Formula, Space group, System, Theory, Result
MgZr3N (magnesium zirconium nitride), "Pm-3m, #221", -, r2SCAN meta-GGA, density of states N(E) averaged over approximately E_F ± 0.2 eV 0.447 states/eV per atom; Hill-averaged shear modulus G_H 70.27 GPa; Hill Young's modulus E_H 179.3 GPa; second-order elastic constant C11 225.2 GPa; second-order elastic constant C12 87.20 GPa; second-order elastic constant C44 71.13 GPa
Au2Sb (gold antimonide), "Fm-3m, #225", -, DFT (PBEsol), density of states N(E) averaged over approximately E_F ± 0.2 eV 0.338 states/eV per atom; average band velocity magnitude at E_F 8.630 10⁵ m/s
CrTiCN, "R3m, #160", at 7.5 GPa, HSE06 hybrid DFT, density of states N(E) averaged over approximately E_F ± 0.2 eV 0.135 states/eV per atom; spin polarisation of the electronic states near the Fermi level 39.16 %; largest atomic spin magnetic moment 2.532 μB
Hf2InS, R3m, -, HSE06 hybrid DFT, density of states N(E) averaged over approximately E_F ± 0.2 eV 0.451 states/eV per atom; average band velocity magnitude at E_F 3.773 10⁵ m/s